DFT results

formula & symmetry & case & method & remark & result \\
\hline
PbGe$_7$O$_{16}$ & #65 & - & r2SCAN & - & net magnetic moment 0.0 μB/atom \\
WC-type niobium nitride & #187 & P = 1.5 GPa & WC & doubtful: it includes the strain energy of another functional's geometry & enthalpy relative to the P63/mmc structure -185.8 meV/atom \\
LaAu5Ga2 & Immm & - & r2SCAN & - & reflectance (450 nm) 51 %; reflectance (550 nm) 62 %; reflectance (633 nm) 68 %; reflectance (650 nm) 69 % \\
Sc$_2$AlVO$_6$ & #146 & - & r²SCAN+U shifted to the HSE06 gap & - & refractive index at long wavelengths 2.00; electronic permittivity 3.99; refractive index at 589 nm 2.04; birefringence at long wavelengths 0.060; birefringence at 589 nm 0.064; Abbe number 34 \\
TaWIr$_6$ & #187 & - & MACE-MPA-0 (machine-learned potential) & - & lowest optical phonon at the zone centre (negative if imaginary) 101.7 cm⁻¹ \\
YCo$_3$O$_6$ & #12 & $\mathrm{Co_{Y}}$ & HSE06 & further charges may be stable & transition level above valence band (0/-1) 0.47 eV; transition level below conduction band (0/-1) 3.70 eV; transition level above valence band (-1/-2) 4.03 eV; transition level below conduction band (-1/-2) 0.14 eV \\
Bi$_{14}$O$_{16}$(SeO$_4$)$_5$ & #5 & $\mathrm{Vac_{O}}$, Wyckoff 4c, x = 0.23, y = 0.22, z = 0.31, at equilibrium with the competing phases the host would decompose into & r²SCAN with HSE06 band edges & further charges may be stable & formation energy with Fermi level at valence band top (charge +2) -1.93 eV; formation energy with Fermi level at valence band top (charge +1) 0.58 eV; formation energy with Fermi level at valence band top (charge 0) 3.37 eV \\
HfTiO4 & P2/c & interstitial Hf & r²SCAN with HSE06 band edges & - & transition level above valence band (+4/+3) 3.57 eV; transition level below conduction band (+4/+3) 1.26 eV; transition level above valence band (+1/0) 4.06 eV; transition level below conduction band (+1/0) 0.77 eV \\
Zr$_2$CN & #166 & - & r²SCAN, from the Fermi surface & - & mean plasma frequency 6.46 eV \\
α-diniobium carbide & #62 & - & AM05 & - & lattice constant a 10.856 Å; lattice constant b 3.068 Å; lattice constant c 4.945 Å \\
Rb$_2$LiPCl$_6$ & #225 & - & r²SCAN+rVV10 & - & energy above hull 48 meV/atom; cohesive energy 3.11 eV/atom; density 2.89 g/cm³ \\
Hf$_2$TaTi$_3$N$_6$ & #155 & - & PBEsol+DMFT & - & largest lasting moment of a d shell in the paramagnet 0.096 μB; largest instantaneous moment of a d shell 1.415 μB; mass enhancement of the quasiparticles 1.113 \\